Simulation summary

| Crystal | Symmetry | Method | Result |
|---|---|---|---|
| Cs$_{4}$O$_{5}$Te | C2, No. 5 | r²SCAN | unit cell volume 486.8 Å³; number of atoms in the cell 20 |
| FeO$_{8}$P$_{2}$SrZn | P$\bar{1}$, No. 2 | r²SCAN+U | unit cell volume (26 atoms) 311.7 Å³ |
| Hf3Sn3S2Se10 | Cm | rev-vdW-DF2 | unit cell volume 913.0 Å³; number of formula units Z 2 |
| TeV$_{3}$ | Pm$\bar{3}$n, No. 223 | r²SCAN | unit cell volume (8 atoms) 116.4 Å³; volume per atom 14.55 Å³ |
| BaCa$_{2}$Cd$_{4}$P$_{6}$Zn$_{2}$ | C2/m, No. 12 | r²SCAN | unit cell volume (Z = 2) 675.0 Å³ |
| C$_{3}$SiTaW | P3m1, No. 156 | TM | unit cell volume 73.50 Å³; number of atoms in the cell 6 |
| In$_{3}$Sb$_{3}$SeTe$_{8}$ | Cm, No. 8 | MACE-MPA-0+D3(BJ) (machine-learned potential) | unit cell volume (30 atoms) 906.5 Å³ |
| WMoS4 | P-6m2 | PBE+D3(BJ) | unit cell volume 104.0 Å³; number of formula units Z 1 |
| Fe$_{3}$MnTa$_{2}$ | P6$_{3}$/mmc, No. 194 | GGA-PBEsol | unit cell volume 149.5 Å³; number of formula units Z 2 |
| P2Cl7 | R3 | r²SCAN+D4 | unit cell volume (hexagonal axes) 1539 Å³; number of atoms in the cell 54 |
| InSn$_{2}$Te$_{4}$ | I$\bar{4}$2d, No. 122 | r²SCAN+rVV10 | unit cell volume 946.4 Å³; number of formula units Z 4; volume per atom 33.80 Å³ |
| HfN$_{4}$Nb$_{2}$Zr | P$\bar{6}$m2, No. 187 | PET-MAD-S 1.6 (machine-learned potential) | unit cell volume 89.50 Å³; number of formula units Z 1 |
| Bi$_{2}$InSbTe$_{6}$ | Pm, No. 6 | MACE-MPA-0+D3(BJ) (machine-learned potential) | unit cell volume 324.0 Å³; number of atoms in the cell 10; volume per atom 32.40 Å³ |
| Cu$_{2}$GeS$_{3}$TeZn | Cm, No. 8 | r²SCAN0 | unit cell volume 326.6 Å³; number of formula units Z 2 |
| C$_{4}$Cr$_{2}$HfSi | P3m1, No. 156 | WC | unit cell volume 91.27 Å³; number of formula units Z 1 |
| Ge$_{2}$Pt$_{3}$Si$_{2}$Zr | Pm, No. 6 | GGA-PBE | unit cell volume 138.5 Å³; number of atoms in the cell 8 |
| Au$_{2}$Ba | Cmmm, No. 65 | HSE | unit cell volume (6 atoms) 173.1 Å³ |
| Pd$_{2}$PtRhSn$_{2}$ | Pmc2$_{1}$, No. 26 | r²SCAN | unit cell volume 199.7 Å³; number of atoms in the cell 12; volume per atom 16.64 Å³ |
| YAlPAs | Cm | r²SCAN | unit cell volume 375.4 Å³; number of atoms in the cell 16; volume per atom 23.46 Å³ |
| Cu2SnBi | P-6m2 | GGA-PBE | unit cell volume (4 atoms) 83.09 Å³ |
| Zr4InAlC2 | P-6m2 | SevenNet-0 (machine-learned potential) | unit cell volume 144.9 Å³; number of formula units Z 1; volume per atom 18.11 Å³ |
| Cu$_{2}$Se$_{2}$Tl | I4/mmm, No. 139 | PET-OMat-S (machine-learned potential) | unit cell volume (Z = 2) 215.2 Å³; volume per atom 21.52 Å³ |
| AsBiCaMgO$_{6}$ | Pnma, No. 62 | PBE0 | unit cell volume (Z = 4) 570.4 Å³ |
| CoAs | P63/mmc | GGA-PBEsol | unit cell volume (Z = 2) 52.93 Å³ |